Calculated properties

| Formula | Space group | Case | Theory | Result |
|---|---|---|---|---|
| orthorhombic Zn<sub>5</sub>Cu<sub>6</sub>V | Cmmm | - | DFT (r2SCAN) | atomic volume 12.6 Å3/atom |
| monoclinic Na<sub>3</sub>SnSiO<sub>7</sub>B | P2<sub>1</sub>/m | - | DFT (r2SCAN) | boron 2p occupation number per atom 1.1; occupied B 2p band center relative to the valence band maximum -3.54 eV; oxygen 2p occupation number per atom 5.1; occupied O 2p band center relative to the valence band maximum -2.49 eV |
| CmTeCl | P4/nmm | at 600 K | r²SCAN+rVV10 | upper cut-off frequency enclosing 50% of the integrated spectral thermal conductivity κ(ω) 58 cm⁻¹; upper cut-off frequency enclosing 90% of the integrated spectral thermal conductivity κ(ω) 202 cm⁻¹ |
| orthorhombic Au<sub>2</sub>Pt<sub>2</sub>Sr<sub>3</sub>Ge<sub>4</sub> | Immm | - | DFT (r2SCAN) | interband part of Im ε(ω) at a photon energy of 3 eV 7.3; interband part of Im ε(ω) at a photon energy of 5 eV 7.4 |
| Ag5Al | P-62m | - | DFT (r2SCAN) | atomic volume 16.8 Å3/atom |
| CsNaF2 | Cmcm | - | r²SCAN+rVV10 | net magnetic moment μ 0.00 μ_B/atom |
| Ba5(BO3)3(CN) | C2221 | - | DFT (r2SCAN) | r2SCAN band gap without spin-orbit coupling 3.85 eV |
| orthorhombic YGe (001)/cubic K<sub>2</sub>Te (110) junction | - | - | r²SCAN+rVV10 | shortest nearest-neighbour distance across the interface 3.06 Å; interfacial dipole shift 0.784 eV |